Calculated properties

Within PBEsol, La5ScO9 [P3m1, no. 156] is found to have a unit cell volume of 226.9 Å³ and a number of atoms in the cell of 15.

Within AM05, Hf9Zr [P-6m2] is found to have a unit cell volume of 217.6 Å³ and a number of formula units Z of 1.